First-principles data

| Crystal | Space group | System | Method | Calculated band gap [eV] | measured |
|---|---|---|---|---|---|
| intermetallic Co5Al6 | Immm, orthorhombic | uniaxial [100] strain of +1.6%, laterally clamped | HSE06 | 0.00 | - |
| Br1 Cs1 F6 | R-3m, rhombohedral | (11-20) in-plane biaxial strain of +2.25% | AM05 | 4.07 | - |
| As2S2.625O0.375 | P21/c | random alloy | HSE06 | 2.92 | - |
| indium gallium aluminum antimonide (In3GaAl2Sb6) | Pmm2, orthorhombic | - | PBEsol+SOC | 0.00 | - |
| YScAl4N6 | Pm | +1.2% uniaxial strain along [001] | HSEsol | 2.40 | - |
| tungsten molybdenum nitride (WMoN) | P4/nmm, tetragonal | keeping the VMoN lattice | r²SCAN+SOC | 0.00 | - |
| Ge3 Sb1 V12 | Pmmm, orthorhombic | - | r²SCAN | 0.00 | - |
| HfZr2S6 | P-31m | - | r²SCAN+D3(BJ) | 1.21 | - |
| calcium vanadium oxide (CaV2O4) | P21/m, monoclinic | - | r²SCAN+U | 1.29 | CaV2O4 (Pnma): optical gap 0.07 eV (onset of optical conductivity, optical conductivity from reflectivity) |
| N2 Ra1 Si1 | Cmce, orthorhombic | - | HSE06 | 3.81 | - |
| bismuth plutonium oxide (BiPuO4) | I41/amd, tetragonal | - | HSE06 | 0.00 | - |
| Fe1 Mn1 O8 P2 | P21/m, monoclinic | - | HSE06 | 2.71 | - |
| MnP-type VS | - | uniaxially strained by +1.6% along [100] | rSCAN | 0.00 | - |
| barium strontium titanium oxide (BaSr2Ti3O9) | P4/mmm, tetragonal | (100) in-plane biaxial strain of +1% | HSE06 | 3.21 | - |
| HfTi2Re | Immm | - | HSE06 | 0.00 | - |
| scandium ruthenium gallium carbide (ScRu2GaC) | Cmcm, orthorhombic | - | r²SCAN | 0.00 | - |
| Ba2 O1 Po1 | P4/nmm, tetragonal | - | RS-DDH | 2.67 | - |
| S5 Sb4 | P21, monoclinic | under 3 GPa | TASK | 1.49 | - |
| intermetallic ZrPt2Ga | P63/mmc, hexagonal | - | optB88-vdW | 0.00 | - |
| lead cadmium uranium oxide (Pb2CdUO8) | Pmmm, orthorhombic | - | HSE06 | 1.19 | - |
| VWP2 | Imm2 | - | HSE06 | 0.00 | - |
| HfTiCo2Pd2In2 | P4mm | 1 + 1 superlattice | PBEsol+DMFT | 0.00 | - |
| Sc2Ge2S7 | C2/m | - | CAM-B3LYP | 4.12 | - |
| Pd7Bi2Se2 | C2/m | - | r²SCAN | 0.00 | - |
| iron ruthenium iridium germanide (FeRuIrGe) | F-43m, cubic | - | r²SCAN | 0.00 | - |
| cesium silver yttrium bromide (CsAgYBr5) | C2/c, monoclinic | - | HSE06 | 4.16 | - |
| cesium silver tantalum selenide (Cs2AgTaSe4) | Fddd, orthorhombic | - | DD-r²SCANH+SOC | 3.62 | - |
| intermetallic RbGa3 | I-4m2, tetragonal | - | HSE06 | 0.55 | - |
| Mg2Pd5Bi | Pbam | - | r²SCAN | 0.00 | - |
| intermetallic Ba3Zn2In2 | C2/m, monoclinic | - | r²SCAN | 0.00 | - |
| Ag3NpCl8 | R-3m | - | HSE06 | 0.00 | - |
| magnesium gold germanide (MgAu8Ge2) | C2/m, monoclinic | - | r²SCAN | 0.00 | - |